Simulation summary

crystal; symmetry; theory; resistivity times mean free path along worst axis [×10⁻¹⁶ Ω m²]
GaZn5; Cmmm; r²SCAN; 6.83